Q: What does r2SCAN+rVV10 and r2SCAN give for tellurobismuthite (Bi2Te3)?
A: The Froehlich coupling parameter of the electron polaron is 0.300, the Eb (electron polaron) is 4.3 meV, the effective mass of the electron polaron is 0.13 m₀, the αh is 0.350, the hole polaron binding energy is 5.1 meV and the polaron-renormalized hole effective mass is 0.19 m₀.

Q: What does r²SCAN give for Y3RhO6 (space group No. 148)?
A: The Froehlich coupling parameter of the electron polaron is 3.77, the Eb (electron polaron) is 264 meV and the effective LO phonon energy ħω_LO is 66 meV.

Q: What does r²SCAN give for IrAsTe (space group No. 198)?
A: The Froehlich coupling parameter of the electron polaron is 0.278, the Eb (electron polaron) is 7.6 meV, the effective mass of the electron polaron is 1.0 m₀, the αh is 0.165, the hole polaron binding energy is 4.5 meV and the polaron-renormalized hole effective mass is 0.34 m₀.

Q: What does r2SCAN+rVV10 and r2SCAN give for In2HfF6 (space group No. 164)?
A: The Froehlich coupling parameter of the electron polaron is 4.26, the Eb (electron polaron) is 147 meV, the effective mass of the electron polaron is 1.6 m₀, the αh is 10.9 and the effective LO phonon energy ħω_LO is 32 meV.